Simulation summary

Crystal, Space group, System, Theory, Result
CsCl-type HfPd(1 1 0), -, "top layer HfPd, then HfPd", DFT (r2SCAN), vacuum work function 3.95 eV
As1 Cd1 La1 O1(1 0 2), P4/nmm, -, r2SCAN+rVV10, surface IP 3.72 eV